DFT results

| formula | space group | system | theory | energy of filled surface states above the top of the valence band [eV] | mean tensile surface stress (τ_11 + τ_22)/2 [N/m] |
|---|---|---|---|---|---|
| monoclinic In1 O9 V3 | #15 | (1 0 0) surface, top layer half a layer of In, then O | r²SCAN | 0.41 | -0.4 |